Computed values

r²SCAN run on InAuPtSc (F-43m) finished: volume of the conventional unit cell = 293.1 Å³, number of atoms in the cell = 16